Simulation summary

compound & space group & method & result \\
\hline
tetragonal LaScAl2O6 & I-42m & MACE-MPA-0 (machine-learned potential) & cell volume (Z = 2) 209.0 Å³; volume per atom 10.45 Å³ \\
orthorhombic Sr4Ag3Sn & Pmm2 & PET-OMat-S (machine-learned potential) & unit cell volume (Z = 1) 264.5 Å³ \\